{"formula": "Bi3InS6", "sg": "R3m, no. 160", "xc": "HSE06+D3", "theoretical band gap [eV]": 1.27}
{"formula": "FrBe2BO3F2", "sg": "R32, no. 155", "xc": "r2SCAN", "static permittivity": 5.1}
{"formula": "Sc4Hf2N5(10-1) slab", "sg": "C2/m, no. 12", "xc": "r2SCAN", "work function [eV]": 2.50}
{"formula": "Ba2WS5", "sg": "I4mm, no. 107", "xc": "r2SCAN+rVV10 shifted to the HSE06 gap", "refractive index at 589 nm (across c)": 3.24, "refractive index at 589 nm (along c)": 2.81}
{"formula": "cubic YbHg(111) deposited on orthorhombic TiGe2(010)", "xc": "r2SCAN+rVV10", "work of separation [J/m²]": 2.21, "shortest distance across [Å]": 2.84, "contact potential [eV]": -2.02}
{"formula": "YPd6Cu6", "sg": "C2/m, no. 12", "case": "neutral B at an interstitial site (B_i), 26-atom supercell", "xc": "PBEsol", "density of states within about 0.4 eV of the Fermi level [states/eV per atom]": 0.350}
{"formula": "Sr2Pd3Sn4Ge", "sg": "P-4m2", "xc": "r2SCAN", "unscreened plasma energy of free electrons [eV]": 4.24, "least unscreened plasma energy over polarisations [eV]": 2.28, "lowest plasmon [eV]": 12.12, "plasmonic quality −ε1/ε2 at 633 nm": 0.70, "sunlight absorbed by an opaque piece [%]": 37, "daylight through a 10 nm film [%]": 38}
{"formula": "Li2PtP2", "sg": "P4/mbm, no. 127", "xc": "r2SCAN", "volume [Å³ per atom]": 14.9}
{"formula": "Ta6Mo2Os", "sg": "C2/m, no. 12", "xc": "r2SCAN", "mean interband ε2 from 800 to 2500 nm": 31}
{"formula": "Sn4SeTe3", "sg": "Pmmm, no. 47", "xc": "r2SCAN", "density [g/cm³]": 6.267, "mean distance to the nearest neighbour [Å]": 3.107, "lattice constant a [Å]": 4.435, "lattice constant b [Å]": 6.309, "lattice constant c [Å]": 8.870, "mean distance from the Sn site to its 6 nearest neighbours [Å]": 3.143}
{"formula": "K2Pu2Cl7", "sg": "Cmmm, no. 65", "xc": "r2SCAN+rVV10", "sizes of spin moments (with spin-orbit coupling, Pu) [μB]": 4.98, "net spin moment (with spin-orbit coupling) [μB per formula unit]": 10.72}
{"formula": "NaLaTe2O6", "sg": "C2/c, no. 15", "xc": "r2SCAN", "field gradient Vzz (Na) [×10²¹ V/m²]": -1.38, "field gradient's asymmetry (Na)": 0.15, "quadrupole coupling size (Na) [MHz]": 3.48, "highest NQR line (Na) [MHz]": 1.75, "field gradient Vzz (La) [×10²¹ V/m²]": -7.43, "field gradient's asymmetry (La)": 0.40}
{"formula": "Nb6RuSn", "sg": "Pm-3", "xc": "PBEsol", "lowest optical phonon at the zone centre (negative if imaginary) [cm⁻¹]": 120.9, "electron-phonon coupling constant λ": 0.682, "electrons' mean free path at 300 K [nm]": 2.519}
{"formula": "Ru3Ga", "sg": "P6_3/mmc, no. 194", "xc": "MS-B86bl", "remark": "doubtful: the average over energy may be far from the value at the Fermi level itself, and can even change the other way", "density of states within about 0.4 eV of the Fermi level [states/eV per atom]": 1.286}
{"formula": "RbLiLa2Se4", "sg": "Cmcm", "case": "at 300 K", "xc": "r2SCAN+rVV10", "cubic forces at classical thermal displacements percent of harmonic": 21, "four phonon percent of heat carrying phonons scattering": 16, "tunnelling percent of conductivity": 7}
{"formula": "LuHCl", "sg": "R-3m, no. 166", "xc": "r2SCAN", "phonon energy below which half of the resistivity at 77 K lies [meV]": 10}